compound	space group	case	theory	remark	enthalpy of formation [eV/atom]
VSnS<sub>2</sub>Se<sub>2</sub>	P2/m	-	MS0	doubtful: it includes the strain energy of another functional's geometry	-0.51
LaSbS<sub>3</sub>	P2<sub>1</sub>/c	-	r2SCAN+rVV10	-	-1.40
MgAg5	P-62m	-	r2SCAN meta-GGA	-	-0.08
TlCe<sub>2</sub>CuS<sub>4</sub>	Cmcm	-	r2SCAN meta-GGA	-	-1.67
Sc3P2Se	P-3m1	-	r2SCAN meta-GGA	-	-1.81
Mg<sub>4</sub>Ag<sub>2</sub>Au<sub>3</sub>	C2/m	-	r2SCAN meta-GGA	-	-0.41
Cs<sub>2</sub>SiCl<sub>5</sub>Br	I4mm	-	PET-OMat-S+D3(BJ) (machine-learned potential)	-	-1.81
Mg<sub>14</sub>MnSn	Amm2	-	r2SCAN meta-GGA	-	0.00
Pd<sub>5</sub>Li<sub>2</sub>Sb	I4/mmm	-	r2SCAN meta-GGA	-	-0.40
triclinic AgCu₂IrCl₈	P1̄	-	r2SCAN+U	-	-0.67
FeCu<sub>3</sub>Ni<sub>3</sub>	I4mm	-	r2SCAN meta-GGA	-	0.04
Ni<sub>0.938</sub>Ge<sub>0.062</sub>O	Fm-3m	disordered solid solution	r2SCAN+U	-	-1.17